Simulation summary

K3CoF6 (P21/c) / r2SCAN+U / unit cell volume: 619.2 Å³ / number of atoms in the cell: 40 / volume per atom: 15.48 Å³
K2SnHBr5 (Cmc2_1) / r2SCAN+rVV10 / unit cell volume (36 atoms): 1077 Å³ / volume per atom: 29.92 Å³
Ba3Al2O5Br2 (I4/mmm) / r2SCAN0 / unit cell volume: 428.6 Å³ / number of formula units Z: 2
MgPd2Sn (Fm-3m) / LDA / unit cell volume (Z = 4): 256.6 Å³
Ni2GaAl2Ge (P-4m2) / r²SCAN / unit cell volume: 88.14 Å³ / number of atoms in the cell: 6
InTe (R3m) / PET-MAD-S 1.6+D3(BJ) (machine-learned potential) / unit cell volume (hexagonal axes, Z = 6): 422.5 Å³ / volume per atom: 35.21 Å³
C4H10Se (P1) / rVV10 / unit cell volume (30 atoms): 277.8 Å³
Si8BAs (P1) / r²SCAN / unit cell volume (10 atoms): 185.9 Å³ / volume per atom: 18.59 Å³
21R-SiC / r²SCAN / unit cell volume (hexagonal axes): 443.7 Å³ / number of atoms in the cell: 42
Mg4PbP2As2 (P4/mmm) / GGA-PBEsol / unit cell volume: 218.6 Å³ / number of formula units Z: 1 / volume per atom: 24.29 Å³
Mg2SiGeO6 (C2/m) / r²SCAN / unit cell volume: 171.9 Å³ / number of formula units Z: 2 / volume per atom: 8.597 Å³
Ru3PtAl4 (Pmmm) / GGA-PBEsol / unit cell volume (Z = 1): 106.8 Å³
Heusler Pd2HfAl (Fm-3m) / B3LYP / unit cell volume (16 atoms): 270.2 Å³
SrTl3 (Pm-3m) / GGA-PBEsol / unit cell volume (Z = 1): 116.0 Å³
LaRh (Pnma) / r²SCAN / unit cell volume: 189.1 Å³ / number of atoms in the cell: 8
CaSc2MoO6 (P1) / r2SCAN+U / unit cell volume: 122.8 Å³ / number of atoms in the cell: 10 / volume per atom: 12.28 Å³
RbSbF6 (R-3) / r²SCAN / unit cell volume (hexagonal axes): 387.4 Å³ / number of atoms in the cell: 24 / volume per atom: 16.14 Å³
rock salt ScN (Fm-3m) / LAK / unit cell volume (8 atoms): 92.98 Å³ / volume per atom: 11.62 Å³
RbLiH2Br2Cl2 (C2) / GGA-PBEsol / unit cell volume: 392.8 Å³ / number of atoms in the cell: 16
RaZnOS (Cmcm) / r²SCAN / unit cell volume (Z = 4): 331.7 Å³ / volume per atom: 20.73 Å³
YMgZn17 (R3m) / r²SCAN / unit cell volume (hexagonal axes): 875.5 Å³ / number of atoms in the cell: 57
GeSc2Te4 (I-4m2) / LDA / unit cell volume (Z = 2): 382.5 Å³
PbZrSe3 (P6_3/mmc) / r²SCAN / unit cell volume (Z = 2): 275.2 Å³
TlHgPuCl6 (P-31c) / r2SCAN+U / unit cell volume: 592.2 Å³ / number of atoms in the cell: 18
macedonite (PbTiO3) / GGA-PBEsol / unit cell volume: 62.99 Å³ / number of formula units Z: 1
HfWRe2N6 (C2221) / r²SCAN / unit cell volume (Z = 4): 452.4 Å³
WV2C2 (R-3m) / SG4 / unit cell volume (hexagonal axes, 15 atoms): 158.5 Å³
K2NaCu3As2 (R-3m) / r²SCAN / unit cell volume (hexagonal axes): 563.5 Å³ / number of formula units Z: 3
SrCaPd5As2 (P4/mmm) / r²SCAN / unit cell volume (9 atoms): 169.8 Å³
TiTaMoO6 (P-31c) / r2SCAN+U / unit cell volume: 205.2 Å³ / number of formula units Z: 2
RhAu3Sb2 (P21/c) / r2SCAN+rVV10 / unit cell volume: 1428 Å³ / number of atoms in the cell: 72
HfLiNi (I4mm) / r2SCAN+rVV10 / unit cell volume: 89.41 Å³ / number of formula units Z: 2